Calculated properties

## Sr2Sb2O2S3 (space group C2/m)
PBEsol+D3(BJ) results
harmonic mean of the directional hole effective masses: 0.637 m_e

## gamma-copper(I) iodide(100) surface (space group F-43m)
r2SCAN+rVV10 results
surface IP: 5.2 eV
experimental value: CuI (F-43m): surface ionisation energy = 6 eV (photoemission threshold)

## PbUO2(SeO3)2 (space group Pmc21), Cl on O's site, site 4c at 0.35 0.35 0.61
HSE06 results
(+/0) donor level above the valence band: 2.73 eV
(+/0) donor level below the conduction band: 0.82 eV
(0/-) acceptor level above the valence band: 3.17 eV
(0/-) acceptor level below the conduction band: 0.38 eV

## Pd2SnRuTe6 (space group Pm)
r2SCAN+rVV10 results
density ρ: 8.09 g/cm^3
decomposition energy (negative if stable): 25 meV atom⁻¹
cohesive energy per atom: 3.76 eV per atom
density of states at the Fermi level: 0.32 per eV per atom

## Mn2ZrGe4O12 (space group P4/nbm), 300 K
r2SCAN+U results
upper cut-off frequency enclosing 50% of the integrated spectral thermal conductivity κ(ω): 57 cm^-1
upper cut-off frequency enclosing 90% of the integrated spectral thermal conductivity κ(ω): 225 cm^-1

## Pt2Sn (space group P6_3/mmc)
r2SCAN results
V/N: 17 Å^3/atom

## InGa2MoO6 (space group C2/c)
r2SCAN+U results
magnetic moment per atom: 0.0 Bohr magnetons per atom

## Ba2Pd(AsO4)2 (space group C2/m), 600 K
r2SCAN results
median mean free path (MFP) of heat-conducting phonons: 9.5 nm
median v_g (heat carriers): 2.2 km s⁻¹
median relaxation time of heat-carrying phonons: 4.1 ps

## C5H10Cl3MoO2 (space group P-1)
r2SCAN+rVV10 results
elastic constant C24: -1.5 GPa
elastic constant C25: 0.6 GPa
elastic constant C26: 1.3 GPa
elastic constant C34: 0.5 GPa
elastic constant C35: -2.4 GPa
elastic constant C36: -0.6 GPa

## AlAsS4 (space group I-4)
r2SCAN+rVV10 shifted to the HSE06 gap results
n(0): 2.33
electronic dielectric constant: 5.43
refractive index n (λ = 589 nm): 2.45
long-wavelength birefringence: 0.056
birefringence (λ = 589 nm): 0.055
V_d: 14

## Fm-3m SrS(100) on F-43m CdSe(110), fit 3
r2SCAN+rVV10 results
work of separation: 0.357 J/m2
shortest film–substrate distance: 2.69 Å
interfacial dipole shift: -0.998 eV

## cubic BaSnO3(100) covered by zircon-type ZrSiO4(110)
r2SCAN+rVV10 results
work of separation: 1.07 J/m2
shortest film–substrate distance: 2.00 Å
interfacial dipole shift: 1.52 eV

## Sr2TiSnO6 (space group C2/m)
r2SCAN results
Sr-site V_zz: -2.54 ×10²¹ V/m²
asymmetry parameter η of the Sr EFG tensor: 0.47
size of the Sr NMR quadrupolar coupling C_Q: 18.7 MHz
Sr NQR frequency ν_NQR (highest line): 3.06 MHz
Ti-site V_zz: 0.34 ×10²¹ V/m²
asymmetry parameter η of the Ti EFG tensor: 0.27

## AlSbSiSe (space group P3m1)
SCAN+rVV10 results
average electron effective mass: 0.41 m_e

## BaZnOS (space group Cmcm), at 300 K
r2SCAN results
lattice contribution to the thermal conductivity along a within one grain of size 100 nm: 2.4 W m-1 K-1
intragranular κ_lat along the b axis (grain size 100 nm): 1.5 W m-1 K-1
lattice thermal conductivity along the c axis within a single 100 nm grain: 3.1 W m-1 K-1

## double perovskite Ca3OsO6
r2SCAN results
cohesive energy E_c including the spin-orbit interaction: 5.62 eV per atom

## SbNSe (space group P2_1/c)
rev-vdW-DF2 results
remark: doubtful
average electron effective mass: 0.74 m_e

## Sr2YFeO6 (space group Fm-3m)
r2SCAN results
average electron effective mass: 1.00 m_e

## HfZr4TiSi4 (space group P4/m)
r2SCAN results
size of the Zr NMR quadrupolar coupling C_Q: 6.87 MHz
Zr NQR frequency ν_NQR (highest line): 2.05 MHz
Ti-site V_zz: 0.10 ×10²¹ V/m²
asymmetry parameter η of the Ti EFG tensor: 0.00
size of the Ti NMR quadrupolar coupling C_Q: 0.584 MHz
Ti NQR frequency ν_NQR (highest line): 0.125 MHz

## Mg0.43Si0.31Al0.26O1.44 glass
a learned potential results
density ρ: 2.718 g/cm^3
number density n: 81.172 atoms/nm³
mean cation co-ordination number: 4.414

## BaCe2AgS5 (space group I4/mcm)
HSE06 results
remark: HSE06 closes the semilocal gap, though in our runs on magnetic salts it nearly always widened so narrow a gap, so its electrons may have settled in another state
calculated E_gap: 0.0 eV

## CsRbV2O6 (space group C2/c)
r2SCAN results
minimum vanadium–oxygen bond distance d_min: 1.63 Å
minimum cesium–oxygen bond distance d_min: 3.00 Å
minimum rubidium–oxygen bond distance d_min: 3.00 Å

## Tl2Hg4AlBr3Cl6 (space group P1)
HSEsol results
low-frequency dielectric constant: 12

## VNi9Al2 (space group P4/mmm)
r2SCAN results
V magnetic moment: -0.14 μB

## Cs3SnCl6 (space group P2_1/c)
r2SCAN+rVV10 results
number of 5p electrons per cesium atom in filled states: 6.0
occupied Cs 5p band centre relative to the VBM: -8.25 eV
number of 5s electrons per tin atom in filled states: 1.5
occupied Sn 5s band centre relative to the VBM: -6.13 eV
number of 5p electrons per tin atom in filled states: 1.6
number of 3p electrons per chlorine atom in filled states: 5.6

## YRhGaAl4 (space group P4/mmm)
r2SCAN results
G-modulus: 69.5 GPa
Young's modulus of elasticity: 169 GPa
Poisson's ratio ν: 0.22
density ρ: 4.90 g/cm^3
bulk modulus: 101 GPa
universal elastic anisotropy (A_U): 0.12

## Cs3Bi2Br6Cl3 (space group P-3m1)
r2SCAN+rVV10 results
occupied Br 4p band centre relative to the VBM: -1.51 eV
number of 3p electrons per chlorine atom in filled states: 5.6
occupied Cl 3p band centre relative to the VBM: -2.22 eV

## CHAgO2 (space group Pccn)
r2SCAN+rVV10 shifted to the HSE06 gap results
energy at which direct absorption first reaches 1 per micrometre: 4.55 eV
calculated onset energy in excess of the band gap E_g: 0.31 eV
direct absorption coefficient at 589 nm: 0.00 per μm
ideal solar cell efficiency η (thickness L = 0.5 μm, direct absorption): 0.0 %

## Ca2CuZn2As3 (space group P6_3/mmc)
r2SCAN results
bulk modulus K: 68 GPa

## TlLa4AlTiTa4O20 (space group P-1)
r2SCAN results
V/N: 15 Å^3/atom

## anti-K2NiF4-type Ca4Sb2O, antimony-site carbon
r2SCAN+rVV10 with HSE06 band edges results
unpaired-electron count n_unp at a net charge of +1: 2
unpaired-electron count n_unp at a net charge of 0: 1
unpaired-electron count n_unp at a net charge of -1: 0.00

## LaYPd4In2 (space group P-6m2)
r2SCAN results
G-modulus: 33.0 GPa
Young's modulus of elasticity: 89.0 GPa
Poisson's ratio ν: 0.35
density ρ: 8.68 g/cm^3
bulk modulus: 97.4 GPa
universal elastic anisotropy (A_U): 0.08